DFT results

| Formula | Symmetry | Method | Remark | Result |
|---|---|---|---|---|
| In$_{4}$V$_{2}$Ca | I4/mmm, tetragonal | DFT (r2SCAN) | not the ground state | unit-cell volume 303.3 Å³; number of formula units Z 2; volume per atom 21.67 Å³ |
| W2SSe3 | P-3m1 | PBE+D3(BJ) | - | volume of the unit cell 230.0 Å³; number of formula units Z 2 |
| NiAs-type AlP | - | TM | - | volume of the conventional unit cell (Z = 2) 62.55 Å³; volume per atom 15.64 Å³ |
| PtSiS | Pmn2$_{1}$, orthorhombic | DFT (r2SCAN) | - | conventional cell volume 100.8 Å³; number of atoms in the cell 6 |
| Mo$_{2}$PbAg$_{2}$O$_{8}$ | R$\bar{3}$m, rhombohedral | MACE-MPA-0 (machine-learned potential) | - | unit cell volume (hexagonal axes, Z = 3) 635.2 Å³ |
| LaZrRh | P4/nmm | r2SCAN+rVV10 | - | unit-cell volume (Z = 2) 146.4 Å³ |
| BiLa$_{4}$S$_{7}$ | P$\bar{4}$m2, tetragonal | DFT (r2SCAN) | - | conventional cell volume (12 atoms) 291.1 Å³ |
| Ti$_{2}$YSi$_{2}$ | I4/mmm, tetragonal | DFT-PBE | - | unit cell volume (10 atoms) 184.6 Å³ |
| ZnCuPt$_{2}$ | P4/mmm, tetragonal | DFT (r2SCAN) | - | volume of the conventional unit cell (4 atoms) 55.24 Å³ |
| Sn2CGe | P3m1 | PET-MAD-S 1.6 (machine-learned potential) | - | cell volume 87.44 Å³; number of formula units Z 1; volume per atom 21.86 Å³ |
| CuAgI$_{2}$ | P3m1, trigonal | PBE+SOC | - | unit cell volume 127.8 Å³; number of atoms in the cell 4 |
| AuGeNbO5 | P-3 | DFT (r2SCAN) | - | unit cell volume (Z = 6) 575.0 Å³ |
| Zn$_{2}$TeS | P$\bar{4}$m2, tetragonal | PET-OMAD-S+D3(BJ) (machine-learned potential) | - | cell volume 90.40 Å³; number of formula units Z 1; volume per atom 22.60 Å³ |
| CdTi$_{2}$N | P$\bar{3}$m1, trigonal | DFT-PBEsol | - | volume of the conventional unit cell 111.8 Å³; number of atoms in the cell 8 |
| LiAgBa$_{2}$Te$_{2}$F$_{2}$ | P$\bar{4}$m2, tetragonal | hybrid DFT (HSE06) | - | conventional cell volume 199.7 Å³; number of formula units Z 1 |
| rock-salt HfN | - | r2SCAN+rVV10 | - | cell volume V 91.42 Å³; number of formula units Z 4 |
| Sb$_{2}$AsS$_{2}$ | C2/m, monoclinic | MACE-MPA-0 (machine-learned potential) | doubtful: it relaxed to a cell whose proportions differ from the given one's by over 8% | cell volume V 534.0 Å³; number of atoms in the cell 20 |
| Ni$_{3}$PbO$_{6}$ | P$\bar{1}$, triclinic | r2SCAN+U | - | unit-cell volume (Z = 2) 235.4 Å³; volume per atom 11.77 Å³ |
| ZnNiSrGe$_{2}$ | I$\bar{4}$m2, tetragonal | DFT (r2SCAN) | - | unit cell volume 185.6 Å³; number of formula units Z 2 |
| InGa3AsP3 | R3m | DFT (r2SCAN) | - | cell volume V (hexagonal axes) 533.2 Å³; number of formula units Z 3; volume per atom 22.22 Å³ |
| MoTa$_{2}$C$_{2}$ | P4mm, tetragonal | DFT (r2SCAN) | - | unit cell volume 122.3 Å³; number of formula units Z 2 |
| alpha-BeCl$_{2}$ | - | BEEF-vdW | - | unit cell volume 294.4 Å³; number of atoms in the cell 12 |
| Hf$_{2}$BaN$_{3}$ | P$\bar{3}$m1, trigonal | DFT-PBEsol | - | volume of the unit cell 83.10 Å³; number of atoms in the cell 6 |
| Ag$_{4}$Mg$_{2}$Ba | I4/mmm, tetragonal | HSE12s | - | unit cell volume 324.8 Å³; number of atoms in the cell 14; volume per atom 23.20 Å³ |